Simulation summary

[RPBE+D3] Cs2NaCl3 (P-3m1): cell volume = 231.1 Å³, number of formula units Z = 1
[PBEsol] Si3P5 (Pm-3m): cell volume (8 atoms) = 118.4 Å³, volume per atom = 14.80 Å³
[SevenNet-l3i5 (machine-learned potential)] fct CoPt: cell volume (2 atoms) = 27.14 Å³
[B3LYP] AgAlS2 (P3m1): cell volume (4 atoms) = 77.13 Å³, volume per atom = 19.28 Å³
[PBEsol] LaLuAl2O6 (I-42m): cell volume = 206.7 Å³, number of formula units Z = 2
[r²SCAN] Ba4Fe (Pm-3m): cell volume = 278.7 Å³, number of atoms in the cell = 5, volume per atom = 55.73 Å³
[rigid-ion Morse (force field)] Ca2SiO4 (Pbam): cell volume (Z = 2) = 161.9 Å³, volume per atom = 11.57 Å³
[SevenNet-l3i5 (machine-learned potential)] AlGa2NAs2 (Imm2): cell volume = 222.3 Å³, number of atoms in the cell = 12
[PBEsol] CuS (R3m): cell volume (hexagonal axes) = 292.9 Å³, number of atoms in the cell = 18, volume per atom = 16.27 Å³
[r²SCAN] Ba3Pt4Ga2 (C2/m): cell volume (Z = 2) = 464.6 Å³
[PBEsol] LaNi2BiAs (P4/nmm): cell volume (Z = 2) = 189.7 Å³
[r²SCAN] Fe2SnGe (P-3m1): cell volume (72 atoms) = 1256 Å³